Calculated properties

SnB4S7 (Pmn21)
functional: r²SCAN
single-axis rms displacement u$_{rms}$ (Sn, 298 K): 0.108 Å
single-axis rms displacement u$_{rms}$ (B, 298 K): 0.078 Å
single-axis rms displacement u$_{rms}$ (S, 298 K): 0.075 Å